{"formula": "trigonal VBaSbO6", "sg": "P312", "xc": "PBEsol", "cell volume V [Å³]": 132.3, "number of atoms in the cell": 9, "volume per atom [Å³]": 14.70}
{"formula": "CdMnSeTe", "sg": "R-3m", "xc": "PBE", "remark": "doubtful: it relaxed to a cell whose proportions differ from the given one's by over 8%", "volume of the conventional unit cell (hexagonal axes, 24 atoms) [Å³]": 588.0}